DFT results

At the rVV10 level, CH3I (P21/c) shows a cell volume V of 314.1 Å³, a number of formula units Z of 4 and a volume per atom of 15.71 Å³. At the LDA level, ZnNiRhZr (F4̄3m) shows a unit cell volume of 226.2 Å³, a number of formula units Z of 4 and a volume per atom of 14.14 Å³. According to r2SCAN, IrTiGe (F4̄3m) has a cell volume V (12 atoms) of 207.7 Å³. According to r2SCAN, L21 VMn₂Si has a volume of the conventional unit cell (16 atoms) of 178.4 Å³. According to PET-MAD-S 1.6 (machine-learned potential), VGaRb₄F₁₂ (P3̄m1) has a volume of the unit cell (18 atoms) of 296.1 Å³ and a volume per atom of 16.45 Å³. At the HSE06 level, AuNiRh₄ (P4/mmm) shows a unit-cell volume (6 atoms) of 82.29 Å³. According to r2SCAN, Zr2Pt2GaBi (I-42d) has a unit cell volume of 512.4 Å³, a number of formula units Z of 4 and a volume per atom of 21.35 Å³. According to HSE06, Sn₃CuAu₄ (Pmm2) has a unit cell volume (8 atoms) of 171.8 Å³. At the PBE level, Cu₂PtCo (Cmmm) shows a unit-cell volume of 103.4 Å³ and a number of atoms in the cell of 8. According to r2SCAN, Bi2MgHfO6 (R3) has a cell volume V (hexagonal axes) of 406.8 Å³, a number of formula units Z of 3 and a volume per atom of 13.56 Å³. According to HSE06, InPdCa₂ (P4/mmm) has a volume of the conventional unit cell of 102.0 Å³ and a number of atoms in the cell of 4. According to PBE+U, V₄Na₂O₉ (C2/m) has a conventional cell volume (60 atoms) of 745.2 Å³ and a volume per atom of 12.42 Å³.